Computed values

| compound | space group | theory | result |
|---|---|---|---|
| Bi2FeGaO6 | C2/m | r²SCAN+U | cell volume V 570.8 Å³; number of atoms in the cell 40; volume per atom 14.27 Å³ |
| Na6Al2AsP3 | Cm | GGA-PBEsol | cell volume V 543.3 Å³; number of formula units Z 2 |
| Ba24Nb15SbO64 | R3m | r²SCAN | cell volume V (hexagonal axes) 5441 Å³; number of atoms in the cell 312; volume per atom 17.44 Å³ |
| KMgLuH6 | P3m1 | GGA-PBEsol | cell volume V 89.95 Å³; number of formula units Z 1 |